crystal & space group & functional & result \\
\hline
HfTi2Pd9 & P4/mmm & DFT-r2SCAN & magnitude of e²qQ/h at the Ti site 2.47 MHz; highest NQR transition frequency for Ti 0.530 MHz \\
Ca2LaBi5 & I4/mmm & r²SCAN+rVV10 & magnitude of e²qQ/h at the La site 7.50 MHz; highest NQR transition frequency for La 1.61 MHz \\
MnAsO2 & P-1 & r²SCAN+U & magnitude of e²qQ/h at the As site 180 MHz; highest NQR transition frequency for As 89.9 MHz; electric field gradient (EFG) V_zz at oxygen nuclei 4.37 ×10²¹ V/m²; η_Q(O) 0.75; magnitude of e²qQ/h at the O site 2.70 MHz; highest NQR transition frequency for O 0.746 MHz \\
ZnV₂O₆ & P-31m & DFT-r2SCAN & magnitude of e²qQ/h at the V site 0.495 MHz; highest NQR transition frequency for V 0.106 MHz; electric field gradient (EFG) V_zz at oxygen nuclei 3.07 ×10²¹ V/m²; η_Q(O) 0.27; magnitude of e²qQ/h at the O site 1.90 MHz; highest NQR transition frequency for O 0.563 MHz \\
NaZn(CO₃)(OH) & Pc & DFT-r2SCAN & magnitude of e²qQ/h at the Zn site 16.3 MHz; highest NQR transition frequency for Zn 4.45 MHz; electric field gradient (EFG) V_zz at hydrogen nuclei 3.37 ×10²¹ V/m²; η_Q(H) 0.04; magnitude of e²qQ/h at the H site 0.233 MHz; highest NQR transition frequency for H 0.177 MHz \\
Li₇MnN₄ & P4₂/nmc & DFT-r2SCAN & magnitude of e²qQ/h at the N site 1.28 MHz; highest NQR transition frequency for N 1.13 MHz \\
Cu2InAlTe4 & I-42m & r²SCAN+rVV10 & magnitude of e²qQ/h at the In site 19.4 MHz; highest NQR transition frequency for In 3.24 MHz; electric field gradient (EFG) V_zz at aluminum nuclei -0.37 ×10²¹ V/m²; η_Q(Al) 0.00; magnitude of e²qQ/h at the Al site 1.30 MHz; highest NQR transition frequency for Al 0.389 MHz \\
AlGeBr₅ & Cc & r²SCAN+rVV10 & magnitude of e²qQ/h at the Ge site 93.9 MHz; highest NQR transition frequency for Ge 15.7 MHz \\